r2SCAN+rVV10 predicts that AgCl3Rb2 [Pnma, orthorhombic] has a conventional cell volume of 711.4 Å³, a number of atoms in the cell of 24 and a volume per atom of 29.64 Å³.
DFT-PBEsol gives Cd2SiTe4 [I-42m, tetragonal] a conventional cell volume (Z = 2) of 465.8 Å³.
DFT-PBEsol gives KLaZr2O6 [C2/m] a conventional cell volume of 373.9 Å³ and a number of atoms in the cell of 20.
PBE0 gives yellow-phase cesium tin iodide a conventional cell volume (Z = 4) of 924.0 Å³ and a volume per atom of 46.20 Å³.